Simulation summary

r²SCAN gives anti-CdI2-type Ti2O in P-3m1 a thermal pressure coefficient along the a axis at room temperature of 4.3 MPa/K, a thermal pressure slope ∂P$_{th}$/∂T along b at room temperature of 4.3 MPa/K and a thermal pressure slope ∂P$_{th}$/∂T along c at room temperature of 4.8 MPa/K.
r²SCAN predicts that theta-CuAl2 in I4/mcm has a thermal pressure coefficient along the a axis at room temperature of 4.7 MPa/K, a thermal pressure slope ∂P$_{th}$/∂T along b at room temperature of 4.7 MPa/K and a thermal pressure slope ∂P$_{th}$/∂T along c at room temperature of 5.2 MPa/K.